First-principles data

crystal, space group, theory, result
HoNiSi₂, Cmcm, r²SCAN, plasma energy 4.9 eV; root mean square Fermi speed 0.65 ×10⁶ m/s; states of both spins at Fermi level 0.34 per eV per atom; electron phonon coupling lambda 0.39; transport electron phonon coupling 0.39; phonon energy below which half of the transport coupling lies 20 meV
Mo5As4, I4/m, r²SCAN, plasma energy 3.4 eV; root mean square Fermi speed 0.42 ×10⁶ m/s; states of both spins at Fermi level 0.41 per eV per atom; electron phonon coupling lambda 0.43; transport electron phonon coupling 0.49; phonon energy below which half of the transport coupling lies 20 meV
DyRu₄B₄, I4₁/acd, GGA-PBEsol, plasma energy (a) 2.4 eV; plasma energy (c) 2.0 eV
Cu3Sn, P63/mmc, r²SCAN, plasma energy 7.4 eV; root mean square Fermi speed 1.08 ×10⁶ m/s; coupling weighted logarithmic mean phonon energy 11 meV; coupling weighted root mean square phonon energy 14 meV; lambda times mean square phonon energy 60 meV²; phonon energy below which half of lambda lies 12 meV
Ca₂VIr₃, P6₃/mmc, r²SCAN, plasma energy 3.8 eV; root mean square Fermi speed 0.39 ×10⁶ m/s; states of both spins at Fermi level 0.61 per eV per atom; electron phonon coupling lambda 0.46; transport electron phonon coupling 0.50; phonon energy below which half of the transport coupling lies 15 meV
Ba2IrCu, R3m, r²SCAN, plasma energy 2.1 eV; root mean square Fermi speed 0.43 ×10⁶ m/s; states of both spins at Fermi level 0.33 per eV per atom; electron phonon coupling lambda 0.09; transport electron phonon coupling 0.09; phonon energy below which half of the transport coupling lies 8.7 meV